DFT results

[GGA-PBEsol] SrAgTeBr [P4/nmm] (remark: doubtful): static dielectric constant = 17